DFT results

[r²SCAN] orthorhombic Ba2Mg3Zn6 (Cmmm, No. 65): C_abs/V of a small sphere in water (400–700 nm) = 24 μm²/μm³, C_abs/V of a small sphere in water (700–1350 nm) = 4.8 μm²/μm³